Computed values

At the r2SCAN level, Li2CuSn2 [I41/amd] (remark: metallic, and in good metals electrons carry most of the heat) shows a bulk/shear modulus ratio of 1.68, a longitudinal sound velocity of 4.17 km/s, a transverse elastic wave velocity vt of 2.40 km/s, an average speed of sound of 2.67 km/s, a Debye temperature θD of 299 K and a κL,min of 0.71 W/m·K.
According to HISS, a (11-20)-oriented YSiO surface [R-3m, No. 166] (7.5 Å slab) has a calculated electronic band gap of 0.30 eV.
According to r²SCAN+rVV10, Rb2PbSeS2 [P-1, No. 2] has a mean Bader effective charge QB of Rb of 0.82 e, a mean Bader effective charge QB of Pb of 1.10 e, a mean Bader effective charge QB of Se of -0.89 e and a mean Bader effective charge QB of S of -0.93 e.
At the r2SCAN level, Ru5CuAl6 [Immm, No. 71] shows a cell volume per atom of 13.2 Å3/atom.
At the r²SCAN with spin–orbit coupling level, La5GaTe8 [I-4] (remark: The undoped crystal's own electrons and holes change the coefficient by 10 μV/K or more up to 10¹⁸ per cm³ at 900 K, and the second set's often at heavier doping and lower temperature too. Those values hang on the gap, and on giving electrons and holes the same relaxation time. r2SCAN usually makes a gap too narrow. HSE06 gives these bands a gap of 1.38 eV) shows a S_undoped(600 K) with DOS scattering of -653 uV/K and a S_undoped(900 K) with DOS scattering of -352 uV/K.
At the r2SCAN level, Ni2PtAl3 [P-3m1] shows an unscreened Drude plasma energy of 6.68 eV, a lowest principal unscreened plasma frequency of 6.57 eV, a lowest-energy plasmon of 19.92 eV, a solar absorptance at zero transmittance of 36 %, a visible transmittance T_vis at a film thickness of 10 nm of 43 % and a hyperbolic bandwidth of 0.00 eV.
At the r2SCAN level, Ti6O [P-31m, No. 162] (+2.4% strain applied along the [0001] axis) shows a lowest ω_opt(Γ) (< 0 if imaginary) of 148.4 cm⁻¹.
According to r2SCAN, GaAlPBi [P-4m2, No. 115] (lattice fixed to that of GaAlPSb) has a calculated electronic band gap of 0.22 eV.
According to r2SCAN, AgCuS [Cmcm, No. 63] has a first-order pressure coefficient of the electronic gap of 46.8 meV/GPa, a calculated slope of Eg versus the natural logarithm of volume of -2.09 eV, a calculated rate of change of the minimum vertical gap with the natural logarithm of volume of -2.10 eV and an inverse volume compressibility of 44.7 GPa.
According to r2SCAN, ordered Zr0.5Ti0.5N [P4/mmm, No. 123] has a vib. free energy (50 K) of 64 meV atom⁻¹, a vib. free energy (100 K) of 63 meV atom⁻¹, a vib. free energy (200 K) of 55 meV atom⁻¹, a vib. free energy (298 K) of 40 meV atom⁻¹, a vib. free energy (600 K) of -44 meV atom⁻¹ and a vib. free energy (1000 K) of -211 meV atom⁻¹.
According to r2SCAN, eta-Fe5Si3 has an imaginary dielectric function ε2(633 nm) of 20.
According to r²SCAN+U, K3CrO4 [Fmm2, No. 42] has a shear modulus of 18.5 GPa, a Young's modulus E of 47.2 GPa, a Poisson's ratio of 0.28, a volumetric mass density of 2.81 g/cc, an inverse volume compressibility of 34.1 GPa and a universal elastic anisotropy index of 0.88.
According to a photodiode's simulation (drift-diffusion, with HSE06's gap and AMSET on r²SCAN's bands), Sr2CeS4 [Pbam, No. 55] has a bandwidth-efficiency product (BEP) of 0.00 GHz and a QE (λ = 580 nm) of 0.00 %.
At the r²SCAN+rVV10 level, Tl3Pm2ErTe6 [C2/m] shows a formation enthalpy of -1.24 eV atom⁻¹.
According to r2SCAN, BaMg2Ag3 [Cmcm, No. 63] has a ⟨V_Bader⟩(Ba) of 30.9 Å3, a ⟨V_Bader⟩(Mg) of 8.3 Å3 and a ⟨V_Bader⟩(Ag) of 34.3 Å3.
At the r²SCAN+rVV10 level, a 2D slab of MgBi2Te4 [R-3m, No. 166] (1-layer) shows a cleaving energy of 0.30 J/m2.